Compound  Symmetry  Theory  Total magnetic moment [μB/formula unit]
orthorhombic SSn<sub>4</sub>Te<sub>3</sub>  Pmn2<sub>1</sub>  r²SCAN+rVV10  0.00